First-principles data

Ca3ZnPS2Cl (Immm) | r²SCAN | volume of the unit cell (16 atoms): 357.8 Å³
YMnTiSn2 (I-4m2, #119) | MACE-MPA-0 (machine-learned potential) | conventional cell volume: 219.8 Å³ | number of formula units Z: 2